r²SCAN+U run on CrTiO3 (space group Cc, No. 9) (remark: the magnetic order is undecided) finished: total spin moment = 2.0 μB/formula unit
DFT-r2SCAN run on Hf2Co3IrIn2 (space group Pn-3m, No. 224) finished: total spin moment = 0.00 μB/formula unit
r²SCAN+U run on FeAlF6 (space group P-31c, No. 163) finished: total spin moment = 0.00 μB/formula unit
DFT-r2SCAN run on V2Pd5Pt (space group Pbam, No. 55) finished: total spin moment = 0.00 μB/formula unit
r²SCAN+rVV10 run on rhombohedral CrBr3 finished: total spin moment = 3.0 μB/formula unit
DFT-HSE06 run on TlBaTiNbO6 (space group R3m, No. 160) finished: total spin moment = 0.00 μB/formula unit
DFT-r2SCAN run on Hf2Ni9Ge (space group P4/mmm, No. 123) finished: total spin moment = 0.00 μB/formula unit
DFT-r2SCAN run on HfTi4Zn5 (space group P4/mmm, No. 123) finished: total spin moment = 0.00 μB/formula unit
DFT-r2SCAN run on Ca2RhO4 (space group Pbam, No. 55) (remark: the magnetic order is undecided) finished: total spin moment = 1.00 μB/formula unit
DFT-r2SCAN run on Hf4O5S3 (space group R3) finished: total spin moment = 0.00 μB/formula unit
HISS run on Co3PtMn4 (space group Im-3m, No. 229) (remark: another spin order may be lower) finished: total spin moment = 22.09 μB/formula unit
DFT-r2SCAN run on LiMgZnBeScSe5 (space group P1, No. 1) finished: total spin moment = 0.00 μB/formula unit
DFT-PBEsol run on V3Al2O (space group P4132) finished: total spin moment = 0.00 μB/formula unit
DFT-HSE06 run on Ca2Nd2Mn2O9 (space group P21/c) (remark: 4f moments left out) finished: total spin moment = 0.00 μB/formula unit
DFT-HSE06 run on Ba2UCoO6 (space group Fm-3m, No. 225) (remark: other calculations of this phase find no net moment) finished: total spin moment = 3.0 μB/formula unit
DFT-PBEsol run on PuCo2 (space group Fd-3m) (remark: doubtful) finished: total spin moment = 3.27 μB/formula unit